Simulation summary

Q: What does r2SCAN meta-GGA give for monoclinic Bi2Ga2Au3 [C2/m]?
A: The magnitude of e²qQ/h at the Bi site is 229 MHz and the highest nuclear quadrupole resonance frequency of bismuth is 36.9 MHz.

Q: What does r2SCAN meta-GGA give for tetragonal Pd9Nb2Sc [P4/mmm]?
A: The magnitude of e²qQ/h at the Nb site is 9.83 MHz and the highest nuclear quadrupole resonance frequency of niobium is 1.64 MHz.

Q: What does r2SCAN+rVV10 give for monoclinic C12H16Br2CuN4O4 [P21/c]?
A: The magnitude of e²qQ/h at the Br site is 37.6 MHz and the highest nuclear quadrupole resonance frequency of bromine is 20.1 MHz.

Task: estimate the r2SCAN+rVV10 result for triclinic C13H14BrNO3S [P-1].
Answer: magnitude of e²qQ/h at the S site 1.87 MHz, highest nuclear quadrupole resonance frequency of sulfur 0.984 MHz, electric field gradient (EFG) Vzz at bromine nuclei 73.6 ×10²¹ V/m², Br quadrupolar asymmetry parameter ηQ 0.11, magnitude of e²qQ/h at the Br site 549 MHz and highest nuclear quadrupole resonance frequency of bromine 275 MHz

Task: estimate the r2SCAN meta-GGA result for tetragonal Sn3Au4MgCa2 [P-4m2].
Answer: magnitude of e²qQ/h at the Mg site 1.01 MHz and highest nuclear quadrupole resonance frequency of magnesium 0.304 MHz

Q: What does r2SCAN meta-GGA give for orthorhombic Bi2Sc5As2 [Cmce]?
A: The magnitude of e²qQ/h at the As site is 15.2 MHz and the highest nuclear quadrupole resonance frequency of arsenic is 7.63 MHz.

Q: What does r2SCAN meta-GGA give for hexagonal AuBaO2 [P63/mmc]?
A: The magnitude of e²qQ/h at the O site is 2.85 MHz and the highest nuclear quadrupole resonance frequency of oxygen is 0.855 MHz.

Q: What does r2SCAN+U give for orthorhombic VCrMnO4 [Imma]?
A: The magnitude of e²qQ/h at the Cr site is 5.00 MHz, the highest nuclear quadrupole resonance frequency of chromium is 2.58 MHz, the electric field gradient (EFG) Vzz at vanadium nuclei is 7.35 ×10²¹ V/m², the V quadrupolar asymmetry parameter ηQ is 0.99, the magnitude of e²qQ/h at the V site is 9.24 MHz and the highest nuclear quadrupole resonance frequency of vanadium is 1.77 MHz.